Calculated properties

At the DD-RSH-CAM level, an In-on-Ca antisite defect in In2CaO4 (space group Fd-3m) (remark: further charges may be stable) shows a transition level above valence band (+1/0) of 4.89 eV and a transition level below conduction band (+1/0) of 0.05 eV.
According to DD-RSH-CAM, Co at the Hf position in HfK2H6 (space group P-62m) (remark: further charges may be stable) has a transition level above valence band (+3/+2) of 0.68 eV, a transition level below conduction band (+3/+2) of 5.45 eV, a transition level above valence band (+2/+1) of 2.27 eV, a transition level below conduction band (+2/+1) of 3.86 eV, a transition level above valence band (+1/0) of 2.88 eV and a transition level below conduction band (+1/0) of 3.25 eV.
At the r²SCAN with HSE06 band edges level, a native Al interstitial in Al2ZnS4 (space group Fd-3m) shows a transition level above valence band (+1/0) of 2.70 eV, a transition level below conduction band (+1/0) of 0.73 eV, a transition level above valence band (0/-1) of 3.06 eV and a transition level below conduction band (0/-1) of 0.37 eV.
At the DFT-HSE06 level, N at the O position in WOBr4 (space group I4) (remark: further charges may be stable) shows a transition level above valence band (0/-1) of 0.71 eV and a transition level below conduction band (0/-1) of 1.09 eV.
At the r²SCAN with HSE06 band edges level, Ho on Ba's site in Ba(PF6)F (space group P-1) (remark: 4f levels left out) shows a transition level above valence band (+1/-1) of 5.50 eV and a transition level below conduction band (+1/-1) of 3.18 eV.
At the DFT-r2SCAN level, a W-site vacancy next to Nb at the W position in tungstenite (WS2) (space group P63/mmc) (remark: Nb_W–v_W(-3) may not be converged) shows a transition level above valence band (-2/-3) of 1.05 eV.
At the DFT-HSE06 level, a native O interstitial in Sn7TiO16 (space group Immm) (remark: further charges may be stable) shows a transition level above valence band (0/-2) of 3.23 eV and a transition level below conduction band (0/-2) of 0.16 eV.
According to r²SCAN+rVV10 with HSE06 band edges, C at the P position in AuK5P2 (space group P63/mmc) has a transition level above valence band (+1/0) of 0.60 eV and a transition level below conduction band (+1/0) of 0.63 eV.
According to r²SCAN+rVV10 with HSE06 band edges, an In-site vacancy in ordered InAs0.875P0.125 (space group F-43m) (site 16e at 0.13 0.13 0.13) has a transition level above valence band (+1/0) of 0.53 eV and a transition level below conduction band (+1/0) of 0.00 eV.
According to r²SCAN with HSE06 band edges, N on O's site in Li2O (space group Pnma) has a transition level above valence band (+2/+1) of 0.82 eV, a transition level below conduction band (+2/+1) of 6.67 eV, a transition level above valence band (+1/0) of 1.38 eV, a transition level below conduction band (+1/0) of 6.11 eV, a transition level above valence band (0/-1) of 2.68 eV and a transition level below conduction band (0/-1) of 4.81 eV.
At the DFT-HSE06 level, Mg at the Cu position in Ga3CuAs2Te2 (space group P-4m2) shows a transition level above valence band (+1/0) of 0.93 eV and a transition level below conduction band (+1/0) of 0.00 eV.
According to r²SCAN with HSE06 band edges, vanadium at the Ga position in Ga2Si2O7 (space group P21/c) has a transition level above valence band (+2/+1) of 0.98 eV, a transition level below conduction band (+2/+1) of 4.85 eV, a transition level above valence band (+1/0) of 2.95 eV, a transition level below conduction band (+1/0) of 2.88 eV and a transition level above valence band (0/-1) of 5.17 eV.
At the r²SCAN+rVV10 with HSE06 band edges level, N at the Te position in TaCu3Te4 (space group P-43m) shows a transition level above valence band (0/-1) of 0.19 eV and a transition level below conduction band (0/-1) of 1.52 eV.
According to DFT-HSE06, a native Sb interstitial in Sb2Te2S (space group R-3m) (remark: further charges may be stable) has a transition level above valence band (+3/+2) of 0.46 eV, a transition level below conduction band (+3/+2) of 0.00 eV, a transition level above valence band (+2/+1) of 0.46 eV, a transition level below conduction band (+2/+1) of 0.00 eV, a transition level above valence band (+1/0) of 0.46 eV and a transition level below conduction band (+1/0) of 0.00 eV.
At the DFT-HSE06 level, a S-on-As antisite defect in Ga2CuAsS2 (space group I-4m2) shows a transition level above valence band (+1/0) of 1.15 eV and a transition level below conduction band (+1/0) of 0.02 eV.
At the r²SCAN with HSE06 band edges level, Mn at the Si position in beta-SiC shows a transition level above valence band (0/-1) of 2.01 eV and a transition level below conduction band (0/-1) of 0.22 eV.
According to DFT-HSE06, N on O's site in Bi2W2O9 (space group Pbcn) (site 8d at 0.09 0.47 0.99) has a transition level above valence band (+3/+2) of 0.82 eV and a transition level below conduction band (+3/+2) of 2.74 eV.
At the r²SCAN+rVV10 with HSE06 band edges level, Co at the In position in ordered In0.25Al0.75Sb (space group P-43m) shows a transition level above valence band (0/-1) of 0.08 eV, a transition level below conduction band (0/-1) of 1.42 eV, a transition level above valence band (-1/-2) of 1.41 eV and a transition level below conduction band (-1/-2) of 0.09 eV.
According to DFT-HSE06, a Se-on-Cd antisite defect in ordered Cd0.5Zn0.5Se (space group R3m) (remark: further charges may be stable) has a transition level above valence band (+2/+1) of 0.25 eV, a transition level below conduction band (+2/+1) of 1.47 eV, a transition level above valence band (+1/0) of 0.47 eV, a transition level below conduction band (+1/0) of 1.26 eV, a transition level above valence band (0/-2) of 1.59 eV and a transition level below conduction band (0/-2) of 0.14 eV.
According to DFT-HSE06, the H interstitial in ordered Ge0.4375Si0.5625 (space group Pm) has a transition level above valence band (+1/-1) of 0.52 eV and a transition level below conduction band (+1/-1) of 0.47 eV.
According to DFT-HSE06, Co at the Sr position in cubic perovskite SrSiO3 has a transition level above valence band (+1/0) of 0.44 eV, a transition level below conduction band (+1/0) of 4.27 eV, a transition level above valence band (0/-1) of 4.16 eV and a transition level below conduction band (0/-1) of 0.55 eV.
According to DD-RSH-CAM, interstitial H in fergusonite YNbO4 (space group C2/c) (remark: further charges may be stable) has a transition level above valence band (+1/0) of 4.67 eV, a transition level below conduction band (+1/0) of 1.73 eV, a transition level above valence band (0/-1) of 5.08 eV and a transition level below conduction band (0/-1) of 1.31 eV.
At the r²SCAN+rVV10 with HSE06 band edges level, Eu at the La position in LaSbS2Br2 (space group P21/c) (site 4e at 0.38 0.62 0.26) shows a transition level above valence band (0/-1) of 1.20 eV and a transition level below conduction band (0/-1) of 1.79 eV.
At the DFT-HSE06 level, C at the O position in La3BO3N2 (space group Pnma) (site 4c at 0.4 0.25 0.42) shows a transition level above valence band (+2/+1) of 0.76 eV, a transition level below conduction band (+2/+1) of 1.39 eV, a transition level above valence band (+1/0) of 1.39 eV, a transition level below conduction band (+1/0) of 0.76 eV, a transition level above valence band (0/-1) of 1.52 eV and a transition level below conduction band (0/-1) of 0.62 eV.